[r²SCAN] Pt2SbTe3 in C2/m, (001) face, slab: large: DFT-r2SCAN adsorption energy of atomic carbon = 4.91 eV, r2SCAN-calculated adsorption energy E_ads for CH3 = 0.66 eV, difference in adsorption energy (C minus CH3) at the r2SCAN level = 4.25 eV